Computed values

We ran r2SCAN + spin-orbit coupling on FeRuPt6 (C2/m) and found that its magnetocrystalline anisotropy constant is 2.07 MJ/m³ and its magneto-crystalline anisotropy energy E_MCA is 0.76 meV per magnetic atom.
When V4Pd5Pt4 (I4/m) is calculated with r2SCAN + spin-orbit coupling, the magnetocrystalline anisotropy constant is -2.40 MJ/m³ and the magneto-crystalline anisotropy energy E_MCA is -0.71 meV per magnetic atom.
We ran r2SCAN + spin-orbit coupling on Mg2MnVO6 (P1) and found that its magnetocrystalline anisotropy constant is 0.86 MJ/m³, its magneto-crystalline anisotropy energy E_MCA is 0.53 meV per magnetic atom, its anisotropy field is 4.6 T, its magnetic hardness parameter κ is 2.22, its upper bound on (BH)_max is 44 kJ/m³ and its total spin magnetisation (μ₀M_spin) is 0.47 T.
We ran r2SCAN + spin-orbit coupling on TlSrMnBr5 (C2/c) and found that its magnetocrystalline anisotropy constant is 0.041 MJ/m³ and its magneto-crystalline anisotropy energy E_MCA is 0.073 meV per magnetic atom.
When NbCoRhZn (F-43m) is calculated with r2SCAN + spin-orbit coupling, the magnetocrystalline anisotropy constant is 0.00 MJ/m³ and the magneto-crystalline anisotropy energy E_MCA is 0.00 meV per magnetic atom.
We ran r2SCAN + spin-orbit coupling on TlMn(BO3)2 (P-1) and found that its magnetocrystalline anisotropy constant is 1.04 MJ/m³ and its magneto-crystalline anisotropy energy E_MCA is 0.67 meV per magnetic atom.
We ran r2SCAN + spin-orbit coupling on Cr2MnIrN (Pmm2) and found that its magnetocrystalline anisotropy constant is 13.9 MJ/m³ and its magneto-crystalline anisotropy energy E_MCA is 1.7 meV per magnetic atom.
When LiCr5Se8 (Cm) is calculated with r2SCAN + spin-orbit coupling, the magnetocrystalline anisotropy constant is 0.038 MJ/m³, the magneto-crystalline anisotropy energy E_MCA is 0.015 meV per magnetic atom and the total spin magnetisation (μ₀M_spin) is 0.56 T.